Sr16Co7Nb8SbO48 (C2/m); r²SCAN+U; unit cell volume: 2006 Å³; number of formula units Z: 2
scheelite-type calcium selenate; r²SCAN; conventional cell volume: 298.9 Å³; number of formula units Z: 4; volume per atom: 12.45 Å³
bcc calcium; PBE+D3(BJ); unit cell volume: 83.50 Å³; number of atoms in the cell: 2
BaCaZn (P4/nmm); r²SCAN; unit cell volume: 217.7 Å³; number of atoms in the cell: 6; volume per atom: 36.29 Å³
Ti6IrNi (Pm-3, #200); MACE-MPA-0 (machine-learned potential); cell volume V (Z = 1): 121.6 Å³; volume per atom: 15.20 Å³
ZrHf2C3 (C2/m); MACE-MPA-0 (machine-learned potential); conventional cell volume (Z = 2): 153.5 Å³
scandium aluminate (R3c, #161); GGA-PBEsol; cell volume (hexagonal axes, 30 atoms): 290.8 Å³
Ba2ScInS5 (Cmc21, #36); GGA-PBE; unit cell volume: 948.2 Å³; number of formula units Z: 4
Sr2AgAl (Fm-3m); r²SCAN-L; unit cell volume (Z = 4): 487.7 Å³
Zn4WO7 (F-43m); DFT-LDA (remark: doubtful); unit-cell volume: 605.2 Å³; number of formula units Z: 4
Mn2Si (I4/mmm); r²SCAN; unit cell volume (Z = 2): 71.88 Å³; volume per atom: 11.98 Å³
Pd3NiCu2B (Fd-3m, #227); GGA-PBE; unit-cell volume: 1404 Å³; number of atoms in the cell: 112
Cu3SbSe3 (R-3); r²SCAN; unit cell volume (hexagonal axes, Z = 6): 900.1 Å³
PbBi6Se10 (R-3m); GFN1-xTB (tight binding); unit cell volume (hexagonal axes, Z = 3): 1312 Å³
MoWO6 (P4mm, #99); r²SCAN; cell volume: 112.5 Å³; number of formula units Z: 1
titanium monosulfide (P-6m2, #187); r²SCAN; volume of the conventional unit cell: 29.66 Å³; number of formula units Z: 1
tetragonal Fe2As (P4/nmm); r²SCAN; cell volume V (6 atoms): 78.18 Å³
sodium lanthanum titanate (I-42m, #121); GGA-PBE; unit cell volume: 235.7 Å³; number of formula units Z: 2
Sc2NbSi2 (P4/mbm, #127); GGA-PBEsol; unit cell volume (10 atoms): 174.2 Å³; volume per atom: 17.42 Å³
Ti2PtNiSi2 (Pmc21); PET-OMat-S+D3(BJ) (machine-learned potential); volume of the unit cell: 162.7 Å³; number of atoms in the cell: 12; volume per atom: 13.56 Å³
InAl2NAs2 (Immm); DFT-LDA; cell volume (12 atoms): 185.5 Å³
Y2Ir3ZnGa4 (P-4m2, #115); r²SCAN; cell volume: 178.5 Å³; number of formula units Z: 1
TiIr2 (Pnma, #62); HSE; cell volume V (Z = 4): 172.3 Å³
HfWO5 (Pm, #6); PET-OMAD-S (machine-learned potential); unit cell volume (7 atoms): 95.31 Å³; volume per atom: 13.62 Å³